{"compound": "amorphous gallium indium silicon zinc oxide (In/(Ga+In+Si+Zn) = 0.29, Si/(Ga+In+Si+Zn) = 0.29, Zn/(Ga+In+Si+Zn) = 0.13)", "method": "r²SCAN", "remark": "a learned potential made the glass", "dielectric constant κ (static)": 10.4}
{"compound": "a-Hf-Si-Zr-O (cation ratio Hf:Si:Zr = 52:25:23)", "method": "r²SCAN", "remark": "a learned potential made the glass", "dielectric constant κ (static)": 15.100}
{"compound": "amorphous Zr38Ta37Ti25 oxide", "method": "r²SCAN", "remark": "a learned potential made the glass", "dielectric constant κ (static)": 22.651}
{"compound": "amorphous Ge23Se77", "method": "r²SCAN", "remark": "a learned potential made the glass", "dielectric constant κ (static)": 8.051}